ScGe (space group Cmcm) by r²SCAN => cell volume 152.5 Å³, number of atoms in the cell 8
triclinic Ca₂Hf₅O₁₂ (space group #2) by GGA-PBE => unit cell volume (Z = 1) 243.8 Å³